Computed values

When RbAlH$_{2}$ [No. 62] is calculated with DFT-r2SCAN, the calculated least direct gap is 1.51 eV.
We ran DFT-HSE06 on NaSr$_{5}$GeSe$_{5}$ [No. 3] and found that its calculated least direct gap is 0.81 eV and its calculated band gap with spin-orbit coupling is 0.46 eV.